Crystal & Space group & Method & Result \\
\hline
beta-pyrochlore CsW₂O₆ & - & r2SCAN & conventional cell volume (Z = 8) 1103 Å³ \\
HfOsBe₂ & #38 & r2SCAN & conventional cell volume (8 atoms) 98.32 Å³ \\
Zn₂BiSb₃ & #76 & r2SCAN+rVV10 & conventional cell volume 758.4 Å³; number of formula units Z 4; volume per atom 31.60 Å³ \\
GaInO₃ & #10 & PBEsol & conventional cell volume (Z = 2) 177.9 Å³; volume per atom 17.79 Å³ \\
Ba₂OsO₆ & #225 & PBE & conventional cell volume 570.2 Å³; number of atoms in the cell 36 \\
ordered Bi₂AsSe₁.₅S₀.₅ & #8 & r2SCAN & conventional cell volume (20 atoms) 565.3 Å³ \\
BeZnSeTe & #160 & PET-OMat-S (machine-learned potential) & conventional cell volume (hexagonal axes) 277.7 Å³; number of formula units Z 3 \\
VTa2MoSi8 & P4/mmm & LDA & conventional cell volume (Z = 1) 161.5 Å³ \\